Calculated properties

Calculations on cubic VRh2Cu [Fm-3m, #225] with r2SCAN meta-GGA yield a wavelength (dip in reflectance) of 480 nm and a reflectance (dip in reflectance) of 68 %.
Calculations on Ba3Pd4In4 [I-43m] with r2SCAN meta-GGA yield a wavelength (dip in reflectance) of 600 nm and a reflectance (dip in reflectance) of 42 %.